First-principles data

Crystal	Symmetry	Theory	Remark	Result
triclinic Ag2Au4Pd5	P-1	SevenNet-l3i5 (machine-learned potential)	-	conventional cell volume 184.8 Å³; number of formula units Z 1
Sn2HfF8	C2/m	SCAN+rVV10	doubtful: it relaxed to a cell whose proportions differ from the given one's by over 8%	unit-cell volume (Z = 2) 356.5 Å³; volume per atom 16.20 Å³
tetragonal AlCoIrNb	P4mm	PBEsol	-	unit cell volume 54.02 Å³; number of atoms in the cell 4; volume per atom 13.51 Å³
trigonal AlNi2Ge2	P3m1	r2SCAN+rVV10	-	unit cell volume 68.25 Å³; number of atoms in the cell 5
monoclinic AlCs2BSe4	C2	r2SCAN+rVV10	-	cell volume V (Z = 2) 500.2 Å³; volume per atom 31.26 Å³
HfZr4C2N3	R-3m	PBEsol	-	cell volume V (hexagonal axes) 365.1 Å³; number of atoms in the cell 30
tetragonal BiMgK	P4/nmm	HSE06	-	unit cell volume (6 atoms) 202.6 Å³
Co4ZrNbGe4	Cmmm	HISS+SOC	-	unit cell volume (20 atoms) 272.6 Å³
monoclinic thulium carbodiimide	-	r²SCAN	-	cell volume (Z = 2) 267.1 Å³
monoclinic AsSBr	P21/m	HSE06+D3	-	unit cell volume 157.2 Å³; number of atoms in the cell 6
rhombohedral Al5Zn3	R-3m	r²SCAN	-	volume of the unit cell (hexagonal axes) 371.6 Å³; number of atoms in the cell 24; volume per atom 15.48 Å³
tetragonal Nb3Ge5	I-42m	r²SCAN	-	unit-cell volume (32 atoms) 535.4 Å³; volume per atom 16.73 Å³
SrHOF	P63mc	SevenNet-0 (machine-learned potential)	-	unit-cell volume (Z = 2) 112.3 Å³
CrTaO4	Cmmm	r2SCAN+U	-	conventional cell volume (Z = 2) 130.3 Å³; volume per atom 10.86 Å³
tetragonal Re2Si	I4/mmm	r²SCAN	-	conventional cell volume (6 atoms) 80.82 Å³; volume per atom 13.47 Å³
Al4NP2As	R3m	HSE06	-	unit cell volume (hexagonal axes, Z = 3) 439.9 Å³
tetragonal Co9HfTaTi	P4mm	PBEsol	-	volume of the unit cell 138.3 Å³; number of formula units Z 1
cubic Ni12Gd6Si4H	Im-3m	r²SCAN	-	cell volume (Z = 2) 672.1 Å³
monoclinic Zr6C3N2	C2/m	PBEsol	-	cell volume V 298.1 Å³; number of formula units Z 2; volume per atom 13.55 Å³
WAu3	Pmmn	EAM (force field)	-	volume of the unit cell 140.1 Å³; number of atoms in the cell 8
rhombohedral AgSr2P	R-3m	r2SCAN+rVV10	-	unit cell volume (hexagonal axes) 387.6 Å³; number of atoms in the cell 12
Y2Sc3Ru2	C2/m	r²SCAN	-	unit-cell volume (14 atoms) 317.2 Å³
orthorhombic Zn3MgF8	Immm	r²SCAN	-	unit-cell volume 273.1 Å³; number of formula units Z 2
tetragonal Cu2AgTi	I-4m2	PET-OMat-S (machine-learned potential)	-	unit cell volume 115.9 Å³; number of formula units Z 2